Simulation summary

Compound  Space group  System  experiment  Functional  Result
Ba3Pd2  R-3  -  -  DFT (r2SCAN)  bulk modulus B 21 GPa
BaGe2O5  Cmce  -  -  DFT (r2SCAN)  shear modulus of elasticity 62.8 GPa; Young's modulus E 159 GPa; Poisson ratio 0.27; density ρ 6.13 g cm⁻³; hydrostatic bulk modulus 106 GPa; universal anisotropy 1.0
zinc tantalate(110)  P42/mnm  -  -  DFT (r2SCAN)  surface ionisation energy 7.9 eV
Ge(110)/LaIr5 interface  -  -  -  DFT (r2SCAN)  interfacial energy -1.19 J m⁻²
Cs4Pb9  P21/c  -  -  DFT (r2SCAN)  average Bader volume per Cs atom 46.2 Å³; average Bader volume per Pb atom 45.9 Å³
Ta2CN  P3m1  (0001) biaxial strain, ε∥ = -3%, ε⊥ = 0  -  DFT (PBEsol)  calculated band-gap energy 0.0 eV
cubic antiperovskite Ni3CuN  -  -  -  DFT (r2SCAN)  bulk modulus B 219 GPa
Pd3Ga7  Im-3m  -  -  DFT (r2SCAN)  imaginary part of the interband dielectric function at 3 eV 16; imaginary part of the interband dielectric function at 5 eV 5.8
NaBaGaF6  P312  substitutional Pb on the Na site (Pb_Na), site fraction 1/6  -  DFT (r2SCAN)  total spin moment ms of the cell 1 Bohr magnetons; highest spin magnetic moment among all atomic sites 0.194 Bohr magnetons
hexagonal WSi2  P6222  -  WSi2 (C11b, I4/mmm): refractive index = 3.793 (single crystal, at 400 nm, in the basal plane, reflectivity and ellipsometry), refractive index = 3.369 (single crystal, at 400 nm, along c, reflectivity and ellipsometry)  r²SCAN shifted to the HSE06 gap  index of refraction at 589 nm for light polarized perpendicular to the c-axis 6.15; nc(589 nm) 5.31
uranyl oxide(010)  Pnma  -  -  DFT (r2SCAN)  surface ionisation energy 7.2 eV
Sc2VAl3  R-3m  -  -  DFT (r2SCAN)  electric field gradient Vzz at Sc 3.01 ×10²¹ V/m²; asymmetry parameter of the electric field gradient at Sc 0.00; Sc quadrupolar coupling constant CQ (absolute value) 16.0 MHz; highest nuclear quadrupole resonance frequency of scandium 3.43 MHz; electric field gradient Vzz at V 0.59 ×10²¹ V/m²; asymmetry parameter of the electric field gradient at V 0.00
Cr5Al8  R3m  -  -  DFT (r2SCAN)  logarithmic derivative of the magnetic moment with respect to volume 1.56; hydrostatic bulk modulus 90.9 GPa
Nb2Re2S7Te  Pm  +0.5% uniaxial strain along [010]  -  HLE17  hole conductivity effective mass (directional harmonic mean) 1.554 mₑ
C15H16O2S2  P-1  -  -  r²SCAN+rVV10  hole effective mass along a direction 4° from [1−10] 3.1 mₑ; hole effective mass along a direction 7° from [111] 5.0 mₑ; hole effective mass along a direction 21° from [11−1] 14 mₑ
Sb8Se5STe6  Cm  uniaxial strain ε = +3% along [100]  -  r²SCAN+D4  calculated minimum vertical band gap 0.586 eV